formula & space group & system & method & remark & result \\
\hline
CaIn2P2 & P6_3/mmc, hexagonal & at 300 K & DFT-r2SCAN & - & a-axis phonon thermal conductivity κph 6.3 W m-1 K-1; κL along b 6.3 W m-1 K-1; κ_lat (c axis) 5.4 W m-1 K-1 \\
PdSb3 & Im-3, cubic & - & r2SCAN+rVV10 & - & average Bader charge of Pd -0.51 e; average Bader charge of Sb 0.17 e \\
Tb3NS3 & Pnma & - & DFT-r2SCAN & - & compression modulus 73 GPa \\
Dy-211 (BaDy2CuO5) & - & - & DFT-r2SCAN & - & root mean square displacement (RMSD) of Ba along the crystallographic a axis at 298 K 0.079 angstrom; b-axis RMS displacement of Ba at 298 K 0.080 angstrom; rms displacement of Ba along c at 298 K 0.093 angstrom; root mean square displacement (RMSD) of Dy along the crystallographic a axis at 298 K 0.060 angstrom; b-axis RMS displacement of Dy at 298 K 0.061 angstrom; rms displacement of Dy along c at 298 K 0.061 angstrom \\
Ba2TeSe2 & I4/mmm, tetragonal & N replacing Se (N_Se), in the growth that favours it most & r2SCAN+rVV10 with HSE06 band edges & - & defect formation energy of the +1 charge state for EF at the valence band edge 3.90 eV; defect formation energy of the 0 charge state for EF at the valence band edge 4.11 eV; defect formation energy of the -1 charge state for EF at the valence band edge 4.80 eV \\
CsCuHfTe3 & Cmcm, orthorhombic & - & DFT-r2SCAN & - & ΔEf -0.93 eV/atom \\
Nb5Ni4P4 & I4/m, tetragonal & - & DFT-r2SCAN & - & Nb 4d projected DOS at the Fermi level (states/eV per Nb atom) 0.57; Ni 3d projected DOS at the Fermi level (states/eV per Ni atom) 0.46; P 3p projected DOS at the Fermi level (states/eV per P atom) 0.099 \\
CoPdPt6Ge4 & Pm, monoclinic & - & DFT-PBEsol & - & D(E) averaged from about 0.4 eV below to about 0.4 eV above EF 0.360 states/eV per atom \\
Rh4PtAl5 & P4/mmm & - & DFT (LDA) & doubtful: it includes the strain energy of another functional's geometry & ΔEf -1.06 eV/atom \\
Ra3Sr3S5O & Cm, monoclinic & - & PET-MAD-S 1.6+D3(BJ) (machine-learned potential) & - & G_Hill 25.69 GPa; modulus of elasticity (Hill average) 63.28 GPa; max. Γ phonon freq. (computed cell) 274.6 1/cm; mixing enthalpy with respect to R-3m RaSrS2 and R-3m RaSrO2 52.04 meV per atom; Poisson's ratio (Voigt–Reuss–Hill average) 0.231; isotropic aggregate VP 3.732 km/s \\
CoTi4S8 & C2/m, monoclinic & - & DFT-r2SCAN & - & mean Bader basin volume V_Bader of Co 10.5 Å³; mean Bader basin volume V_Bader of Ti 8.8 Å³; mean Bader basin volume V_Bader of S 23.0 Å³ \\
ZnMnTe2 & P-4m2 & - & r2SCAN+rVV10 and PBEsol+U & - & max. polar LO freq. 220 1/cm \\